formula & space group & case & theory & E_vac − E_VBM [eV] \\
\hline
Sc7Cl12 & R3 & (10-10) surface, ending in Cl over Cl, Cl, Sc (out of ScCl), Cl, Sc, Cl, ScCl and Sc, from the bulk band edges & r²SCAN & 4.33 \\
Cu2In2O5(001) surface & Pna21 & terminated by O over In, from the bulk band edges & r²SCAN & 5.49 \\
RbCrV2O7 & P2/c & (100) surface, ending in half a plane of Rb over O, from the bulk band edges & HSE & 4.81 \\
HfSTe & - & 2D sheet & HSE & 5.27 \\
BaGeO3 & P212121 & (001) surface, ending in O over Ba, from the bulk band edges & HSE & 6.57 \\